According to r2SCAN meta-GGA, Si: silicon with 1 B and 1 H added, and 3 Si removed, structure 1498f8 has an energy from the start of -1.91 eV.